Computed values

IrMg3O6 in #146 was studied in r2SCAN (remark: the magnetic order is undecided), where its largest local moment equals 1.14 μB and its saturation magnetization equals 0.00 T.